[HSE06] beta-Ga2O3 (C2/m), Be on Ga's site next to Ge on Ga's site: binding energy E_b (energy released on pairing) for Fermi level at the host's own trapped hole's level = -0.23 eV, binding energy E_b (energy released on pairing) for Fermi energy at mid-gap = 0.44 eV, binding energy E_b (energy released on pairing) for Fermi energy at the conduction band edge = 0.44 eV, binding energy E_b (energy released on pairing) for neutral pair from neutral constituents = 3.43 eV
[r2SCAN] monoclinic HfO2 (P21/c), La on Hf's site next to a vacancy of O: binding energy E_b (energy released on pairing) for La_Hf⁰ + V_O²⁺ ⇌ (La_Hf–V_O)²⁺ = 0.57 eV, binding energy E_b (energy released on pairing) for La_Hf⁻ + V_O²⁺ ⇌ (La_Hf–V_O)⁺ = 1.35 eV, binding energy E_b (energy released on pairing) for La_Hf⁻ + V_O⁺ ⇌ (La_Hf–V_O)⁰ = 1.03 eV, binding energy E_b (energy released on pairing) for La_Hf⁻ + V_O⁰ ⇌ (La_Hf–V_O)⁻ = 0.46 eV, binding energy E_b (energy released on pairing) for La_Hf⁻ + V_O⁻ ⇌ (La_Hf–V_O)²⁻ = 0.29 eV
[HSE06] monoclinic ZrO₂, complex of a substitutional Si impurity at the Zr site and a substitutional Ti impurity at the Zr site: binding energy E_b (energy released on pairing) for Fermi energy at mid-gap = 0.30 eV, binding energy E_b (energy released on pairing) for neutral pair from neutral constituents = 0.30 eV
[HSE06] zircon (ZrSiO₄), complex of a substitutional Al impurity at the Si site and a substitutional Y impurity at the Zr site: binding energy E_b (energy released on pairing) for Al_Si⁰ + Y_Zr⁰ ⇌ (Al_Si–Y_Zr)⁰ = 0.24 eV, binding energy E_b (energy released on pairing) for Al_Si⁰ + Y_Zr⁻ ⇌ (Al_Si–Y_Zr)⁻ = 0.11 eV, binding energy E_b (energy released on pairing) for Al_Si⁻ + Y_Zr⁻ ⇌ (Al_Si–Y_Zr)²⁻ = -0.43 eV